First-principles data

Crystal; Symmetry; Theory; Remark; Result
Co₃Rh₂Ir₄; C2/m; r²SCAN; -; total magnetic moment per formula unit 7.30 μB
CaCrP2O7; P-1; r2SCAN+U; -; total magnetic moment 0.00 μB/formula unit
Cs3AsTe3; P21/c; r2SCAN+rVV10; -; magnetic moment 0.00 μB per formula unit
GaVSe4; P1; GGA-PBEsol; -; magnetic moment 0.23 μB per formula unit
Sc₃Ti₃C₅; Cm; r²SCAN; the magnetic order is undecided; net moment per formula unit 0.96 μB
Y₅GeS₄; I4/m; r²SCAN; -; magnetic moment 0.00 μB/formula unit
lutetium(III) chloride; R3̄; HSE06+D3; -; magnetic moment 0.00 μB/formula unit
La2ThTa2N6; I4/mmm; r²SCAN; -; net magnetic moment 0.00 μB per formula unit
TiZn₂Ga; P4/mmm; r²SCAN; -; total magnetic moment per formula unit 0.00 μB
ScCuSn; P6₃mc; optB86b-vdW; -; net magnetic moment 0.00 μB/formula unit
Cs₄Co₃FeO₈; Cm; r2SCAN+U; -; total magnetic moment 0.00 μB per formula unit
LiV3Os4; Im-3m; r²SCAN; -; magnetic moment 0.00 μB/formula unit
Nb₄N₅; P4̄m2; r²SCAN; -; total magnetic moment 0.00 μB/formula unit
YRh₂Si₂; I4/mmm; r²SCAN; -; magnetic moment per formula unit 0.00 μB
K2TeO3; P-3; GGA-PBE; -; net moment m per formula unit 0.00 μ_B
α-tungsten hexachloride; -; r2SCAN+rVV10; -; total spin moment 0.00 μB/formula unit
FeB-type hafnium monosilicide; -; r²SCAN; -; magnetic moment 0.00 μB per formula unit
Zr2CrWTa4C8; P-1; GGA-PBEsol; "doubtful: it relaxed to a cell whose proportions differ from the given one's by over 8%; another spin order may be lower"; magnetic moment 1.62 μB per formula unit
Cu₃TaPdTe₄; P4̄3m; r²SCAN; -; net magnetic moment 0.00 μB/formula unit
GdZnCl₅; P4/n; r²SCAN; -; magnetic moment 0.00 μB/formula unit
Ba₃Al₂C₁₂; P6̄m2; r2SCAN+rVV10; -; total spin moment 0.00 μB/formula unit
PtCo₂Rh₃Al₆; Cmmm; r²SCAN; another spin order may be lower; net magnetic moment 1.51 μB per formula unit
Sc₄Si; P1̄; r²SCAN; the magnetic order is undecided; total spin moment per formula unit 0.00 μB
Sr2NbRuO6; I4/m; GGA-PBEsol; -; magnetic moment 0.98 μB per formula unit